Computed values

CuTe/6H-SiC(0001) metal-semiconductor junction | r2SCAN with HSE06 band edges (remark: this method failed its lab check) | electron barrier: 0.71 eV | hole barrier: 2.20 eV
LiH (Fm-3m) | r2SCANh | bulk modulus: 36 GPa [observed: bulk modulus = 31.4 GPa (polycrystal, 298 K, 6Li isotope, adiabatic, ultrasound)]
Al$_{13}$Ba$_{7}$ (P-3m1) | r²SCAN | shear modulus: 31 GPa | Young's modulus: 73 GPa
ZrHf$_{2}$N$_{2}$ (R-3m) | r²SCAN | energy of formation: -1.61 eV per atom
GaZnAu$_{6}$ (P-1) | r²SCAN | unscreened plasma energy of free electrons: 6.77 eV | least unscreened plasma energy over polarisations: 6.32 eV | plasmonic quality −ε1/ε2 at 633 nm: 1.4 | sunlight absorbed by an opaque piece: 22 % | daylight through a 10 nm film: 25 % | width of hyperbolic range: 0.00 eV
CrNb3Se8 (P-3m1) | r2SCAN+rVV10 | volume: 22.1 Å³ per atom
Ba2Mg3ZnGe4 (P-4m2) | r²SCAN | mean Bader charge (Ba): 1.20 e | mean Bader charge (Mg): 1.50 e | mean Bader charge (Zn): 0.07 e | mean Bader charge (Ge): -1.74 e
IrAg$_{2}$Ca$_{2}$O$_{6}$ (C2/m) | r²SCAN | largest spin moment within a sphere: 1.10 μB